DFT results

## Hg₂Zn₃STe₄ in R3m, on the lattice of Cd2Zn3STe4
PBEsol results
remark: doubtful: differences from other cells or methods may come from unequal k-meshes, smearings or other settings
wavenumber of the lowest-lying optical phonon at the Brillouin zone centre (negative if imaginary): 17.84 cm⁻¹

## Sc2CoGa in Fm-3m
r²SCAN results
logarithmic volume derivative of the magnetic moment: 0.76
bulk modulus −V(∂P/∂V): 92.5 GPa